When Pt2Rh2CuAl3 (Pmm2) (2 + 2 superlattice) is calculated with r2SCAN, the mean bond length at the Pt site for 8-fold coordination is 2.627 Å.